Computed values

[r2SCAN with HSE06's shift] glassy Ta0.94Hf0.06O2.47 (remark: a learned potential made the glass): computed Tauc gap = 4.668 eV, refractive index at 633 nm = 2.106
[r²SCAN] MgWO4 [Pbcn, no. 60]: electron effective mass = 5.30 electron masses
[r²SCAN] PdSnTe [Pca21, no. 29]: mean interband ε2 from 800 to 2500 nm = 27
[r²SCAN] Hf2Co2Ni [Immm, no. 71]: electrons per atom (filled shells, Hf 5d) = 3.1, band centre from the Fermi level (filled shells, Hf 5d) = -2.59 eV, electrons per atom (filled shells, Co 3d) = 7.9, band centre from the Fermi level (filled shells, Co 3d) = -2.10 eV, electrons per atom (filled shells, Ni 3d) = 8.8, band centre from the Fermi level (filled shells, Ni 3d) = -1.88 eV
[HSE06] PbNiO3 [R-3, no. 148]: computed band gap = 1.5 eV
[r2SCAN with spin–orbit coupling] CaAu2(SO4)4 [C2/m]: valence spin splitting = 0.00 meV, valence spin splitting coefficient α = 0.00 eV Å, conduction spin splitting = 0.00 meV, conduction spin splitting coefficient α = 0.00 eV Å
[r²SCAN] Ca4Pt3Cu [Pmm2, no. 25]: mean interband ε2 from 800 to 2500 nm = 18
[r²SCAN] ordered Hf0.5Ti1.5Zn [P4/mmm, no. 123]: interband ε2 (3 eV) = 13, interband ε2 (5 eV) = 8.0
[HSE06 with spin–orbit coupling] ordered AgAlSe0.5S1.5 [C2, no. 5], hole carriers: highest power factor over relaxation time (300 K) = 27 ×10¹⁰ W/(m K² s), highest power factor over relaxation time (600 K) = 35 ×10¹⁰ W/(m K² s), highest power factor over relaxation time (900 K) = 35 ×10¹⁰ W/(m K² s)
[PBEsol] Ir2CuGa [Fm-3m, no. 225], with the lattice vectors of Ir2CuAl: lowest optical phonon at the zone centre (negative if imaginary) = 128.1 cm⁻¹
[r2SCAN+D3(BJ)] C6Al2Cl10N2S4 [P-1, no. 2], under 1.5 GPa: computed band gap = 0.9 eV
[rVV10] HfWSe4 [P2/m]: density of states within about 0.2 eV of the Fermi level = 0.567 states/eV per atom
[PBEsol] MnFe6Al5 [Cmmm, no. 65]: density of states within about 0.4 eV of the Fermi level = 1.201 states/eV per atom, spin polarisation near the Fermi level = -18.69 %, shear modulus (Hill average) = 119.1 GPa, Young's modulus (Hill average) = 297.0 GPa, largest spin moment on one atom = 1.843 μB, Poisson's ratio (Hill average) = 0.247
[r2SCAN+rVV10] RbUO3I [P21/m]: electrons per atom (filled shells, Rb 4p) = 6.0, band centre from the valence band top (filled shells, Rb 4p) = -9.47 eV, electrons per atom (filled shells, U 6d) = 1.8, band centre from the valence band top (filled shells, U 6d) = -3.91 eV, electrons per atom (filled shells, U 5f) = 2.6, band centre from the valence band top (filled shells, U 5f) = -2.48 eV
[full matrix elements in PBEsol, on HSE06's bands] B3 BeSe: hole mobility from full matrix elements = 260 cm²/(V s)
[r2SCAN+rVV10 with HSE06 band edges] Nb(110) on YTaO4(010) (M′-fergusonite structure): electron barrier = 1.09 eV
[r2SCAN with HSE06 band edges] AgZnPS4 [Pna21, no. 33], Ag vacancy defect, under the most favorable growth conditions for the defect (remark: further charges may be stable): formation energy with Fermi level at valence band top (charge +1) = 0.47 eV, formation energy with Fermi level at valence band top (charge 0) = 0.89 eV, formation energy with Fermi level at valence band top (charge -1) = 1.41 eV
[G0W0 from PBE] Hg3AsS4Cl [P63mc], on the r2SCAN structure: computed least direct gap = 2.83 eV
[r2SCAN+rVV10] cubic SrS(100)/monoclinic ZrS3(001): work of separation = 0.321 J/m², shortest distance across = 3.29 Å, interface dipole = -0.288 eV
[HSE06 with spin–orbit coupling] tetragonal InTe [I4/mcm, no. 140]: electron effective mass = 0.22 electron masses; vs experimental value: electron mass 0.09 m_e (tetragonal)
[r²SCAN] ordered NaGa0.5Al0.5O2 [I-4, no. 82]: mean Bader charge (Na) = 0.87 e, mean Bader charge (Ga) = 1.91 e, mean Bader charge (Al) = 2.55 e, mean Bader charge (O) = -1.55 e
[SevenNet-l3i5 (machine-learned potential)] scheelite LuVO4, under 20 GPa: lowest optical phonon at the zone centre (negative if imaginary) = 117.3 cm⁻¹
[r²SCAN] Y6RhPd2 [Immm, no. 71]: unscreened plasma energy of free electrons = 1.78 eV, least unscreened plasma energy over polarisations = 1.58 eV, lowest plasmon = 11.13 eV, plasmonic quality −ε1/ε2 at 633 nm = 0.08, sunlight absorbed by an opaque piece = 44 %, daylight through a 10 nm film = 25 %
[r2SCAN with HSE06 band edges] Sr6Al7O16F [I-42d, no. 122], H interstitial, under the most favorable growth conditions for the defect: formation energy with Fermi level at valence band top (charge +1) = -2.17 eV, formation energy with Fermi level at valence band top (charge -1) = 5.17 eV